Within HSE06 + spin-orbit coupling, electrons in Sn3F8 [P21/c] is found to have a maximum power factor divided by relaxation time at room temperature with a Seebeck coefficient magnitude of at least 100 μV/K of 14 ×10¹⁰ W/(m K² s).

Mobile electrons in Ag2 Cd1 O4 [I4₁/a] was studied in HSE06 + spin-orbit coupling, where its largest ratio of power factor to scattering time at room temperature equals 6.1 ×10¹⁰ W/(m K² s), its largest ratio of power factor to scattering time at 600 K equals 16 ×10¹⁰ W/(m K² s) and its largest ratio of power factor to scattering time at 900 K equals 26 ×10¹⁰ W/(m K² s).

Holes in C8H8Cl2N4Zn [Ccce] was studied in HSE06 + spin-orbit coupling, where its largest ratio of power factor to scattering time at room temperature equals 5.3 ×10¹⁰ W/(m K² s), its largest ratio of power factor to scattering time at 600 K equals 7.9 ×10¹⁰ W/(m K² s) and its largest ratio of power factor to scattering time at 900 K equals 7.6 ×10¹⁰ W/(m K² s).

Valence-band holes in strontium selenogallate [Cccm] was studied in HSE06 + spin-orbit coupling, where its largest ratio of power factor to scattering time at room temperature equals 14 ×10¹⁰ W/(m K² s), its largest ratio of power factor to scattering time at 600 K equals 30 ×10¹⁰ W/(m K² s) and its largest ratio of power factor to scattering time at 900 K equals 41 ×10¹⁰ W/(m K² s).

Within r²SCAN + spin-orbit coupling, holes in PdSiSe3 [C2/m] (remark: The undoped crystal's own electrons and holes change the coefficient by 10 μV/K or more up to 10¹⁸ per cm³ at 900 K, and the second set's often at heavier doping and lower temperature too. Those values hang on the gap, and on giving electrons and holes the same relaxation time. r2SCAN usually makes a gap too narrow) is found to have a largest ratio of power factor to scattering time at 600 K of 28 ×10¹⁰ W/(m K² s) and a largest ratio of power factor to scattering time at 900 K of 35 ×10¹⁰ W/(m K² s).

Holes in Ag3Bi3TiS8 [R-3m] was studied in HSE06 + spin-orbit coupling, where its maximum power factor divided by relaxation time at room temperature with a Seebeck coefficient magnitude of at least 100 μV/K equals 10 ×10¹⁰ W/(m K² s).

Valence-band holes in delafossite copper scandium oxide [R3̄m] was studied in r²SCAN + spin-orbit coupling, where its largest ratio of power factor to scattering time at room temperature equals 51 ×10¹⁰ W/(m K² s), its largest ratio of power factor to scattering time at 600 K equals 73 ×10¹⁰ W/(m K² s) and its largest ratio of power factor to scattering time at 900 K equals 82 ×10¹⁰ W/(m K² s).

Mobile electrons in Nb1 O6 Sc1 Sr2 [C2/m] was studied in r²SCAN + spin-orbit coupling, where its largest ratio of power factor to scattering time at room temperature equals 25 ×10¹⁰ W/(m K² s), its largest ratio of power factor to scattering time at 600 K equals 63 ×10¹⁰ W/(m K² s) and its largest ratio of power factor to scattering time at 900 K equals 95 ×10¹⁰ W/(m K² s).

Mobile electrons in Al1 K2 Na1 P2 [Ibam] was studied in r²SCAN + spin-orbit coupling, where its maximum power factor divided by relaxation time at room temperature with a Seebeck coefficient magnitude of at least 100 μV/K equals 8.2 ×10¹⁰ W/(m K² s).

Within HSE06 + spin-orbit coupling, valence-band holes in As4 Be1 Cd1 Sn2 [I4̄2m] is found to have a maximum power factor divided by relaxation time at room temperature with a Seebeck coefficient magnitude of at least 100 μV/K of 6.3 ×10¹⁰ W/(m K² s) and a maximum power factor divided by relaxation time at 600 K with a Seebeck coefficient magnitude of at least 100 μV/K of 28 ×10¹⁰ W/(m K² s).

Within r²SCAN + spin-orbit coupling, mobile electrons in Ba1 O6 Si2 Sn1 [Cmcm] is found to have a largest ratio of power factor to scattering time at room temperature of 7.4 ×10¹⁰ W/(m K² s), a largest ratio of power factor to scattering time at 600 K of 18 ×10¹⁰ W/(m K² s) and a largest ratio of power factor to scattering time at 900 K of 32 ×10¹⁰ W/(m K² s).

Holes in HgZnSe2 [Pna21] was studied in r²SCAN + spin-orbit coupling (remark: The undoped crystal's own electrons and holes change the coefficient by 10 μV/K or more up to 10¹⁸ per cm³ at 600 K and up to 10¹⁹ at 900 K, and the second set's often at heavier doping and lower temperature too. Those values, of which some even have their sign reversed, hang on the gap, and on giving electrons and holes the same relaxation time. r2SCAN usually makes a gap too narrow. HSE06 gives these bands a gap of 0.97 eV), where its maximum power factor divided by relaxation time at room temperature with a Seebeck coefficient magnitude of at least 100 μV/K equals 4.9 ×10¹⁰ W/(m K² s) and its maximum power factor divided by relaxation time at 600 K with a Seebeck coefficient magnitude of at least 100 μV/K equals 17 ×10¹⁰ W/(m K² s).

Electrons in Ge5Te4Se [I4/mmm] was studied in HSE06 + spin-orbit coupling, where its largest ratio of power factor to scattering time at 600 K equals 100 ×10¹⁰ W/(m K² s) and its largest ratio of power factor to scattering time at 900 K equals 190 ×10¹⁰ W/(m K² s).

Mobile electrons in Ba1 Ca2 S3 [P3̄m1] was studied in HSE06 + spin-orbit coupling, where its largest ratio of power factor to scattering time at room temperature equals 10 ×10¹⁰ W/(m K² s), its largest ratio of power factor to scattering time at 600 K equals 28 ×10¹⁰ W/(m K² s) and its largest ratio of power factor to scattering time at 900 K equals 49 ×10¹⁰ W/(m K² s).

Mobile electrons in strontium gallate [P2₁/c] was studied in r²SCAN + spin-orbit coupling, where its largest ratio of power factor to scattering time at room temperature equals 2.5 ×10¹⁰ W/(m K² s), its largest ratio of power factor to scattering time at 600 K equals 6.9 ×10¹⁰ W/(m K² s) and its largest ratio of power factor to scattering time at 900 K equals 13 ×10¹⁰ W/(m K² s).

Within HSE06 + spin-orbit coupling, electrons in Cu2HgSiSe2S2 [C2] is found to have a maximum power factor divided by relaxation time at room temperature with a Seebeck coefficient magnitude of at least 100 μV/K of 1.6 ×10¹⁰ W/(m K² s) and a maximum power factor divided by relaxation time at 600 K with a Seebeck coefficient magnitude of at least 100 μV/K of 4.6 ×10¹⁰ W/(m K² s).